Calculated properties

Task: estimate the DFT (r2SCAN) result for tetragonal Ca$_2$ZrPt$_4$Ge$_3$ (P-4m2, no. 115).
Answer: R at λ = 450 nm 47 %, R at λ = 550 nm 45 %, R at λ = 633 nm 45 % and R at λ = 650 nm 44 %

Q: What does r²SCAN+rVV10 give for rhombohedral Ti$_3$IrS$_8$ (R-3m, no. 166)?
A: The R at λ = 450 nm is 31 %, the R at λ = 550 nm is 37 %, the R at λ = 633 nm is 31 % and the R at λ = 650 nm is 30 %.

Q: What does r²SCAN+rVV10 give for orthorhombic La$_2$SbTe (Pmmn, no. 59)?
A: The R at λ = 450 nm is 32 %, the R at λ = 550 nm is 31 %, the R at λ = 633 nm is 28 % and the R at λ = 650 nm is 28 %.

Task: estimate the DFT (r2SCAN) result for monoclinic Nd$_2$Re$_3$B$_6$ (C2/c, no. 15).
Answer: R at λ = 450 nm 46 %, R at λ = 550 nm 48 %, R at λ = 633 nm 50 % and R at λ = 650 nm 50 %